Cu4Ag3In3Sn2 (space group Cm) was studied in PBEsol, where its unit-cell volume (Z = 2) equals 463.3 Å³ and its volume per atom equals 19.30 Å³.